First-principles data

Compound & Symmetry & Method & Absolute value of eQV_zz/h at the magnesium nucleus [MHz] & Highest Mg NQR frequency [MHz] & EFG Vzz (Mo) [×10²¹ V/m²] & Mo quadrupolar asymmetry parameter ηQ & Absolute value of eQV_zz/h at the molybdenum nucleus [MHz] & Highest Mo NQR frequency [MHz] \\
\hline
Ca₂MgMoN₄ & Pmn2₁, #31 & r2SCAN & 2.80 & 0.754 & 7.89 & 0.56 & 4.20 & 1.19 \\